Q: What does r²SCAN give for Hf3FeAl12 (P4/mmm)?
A: The largest spin moment within a sphere is 2.07 μB.

Q: What does r²SCAN with HSE06 band edges give for a germanium-for-arsenic substitution (GeAs) in zinc-blende GaAs (F-43m) (in the growth that favours it most)?
A: The formation energy with Fermi level at valence band top (charge 0) is 0.68 eV and the formation energy with Fermi level at valence band top (charge -1) is 0.80 eV.

Task: estimate the r²SCAN+U result for Tl2CaNiF6 (Fm-3m).
Answer: net magnetic moment 0.00 μB/atom

Task: estimate the r²SCAN result for GdIrH6 (R-3m).
Answer: hole mass (in the ab plane) 0.49 m_e and hole mass (along c) 0.38 m_e

Task: estimate the MS-B86bl result for HfIr4Al3 (P4/mmm).
Answer: density of states within about 0.2 eV of the Fermi level 0.231 states/eV per atom

Q: What does PBEsol give for Zr2TiGe2C2 (P-3m1)?
A: The bulk modulus is 155 GPa.

Q: What does HSE06 give for CuMg(SeO3)2 (C2/m)?
A: The computed band gap is 3.82 eV.

Task: estimate the r²SCAN result for Ti8FeZn3 (P4/mmm).
Answer: shear modulus 62.8 GPa, Young's modulus 162 GPa, Poisson ratio 0.29, density 5.65 g/cm³, hydrostatic bulk modulus 130 GPa and universal anisotropy index 1.5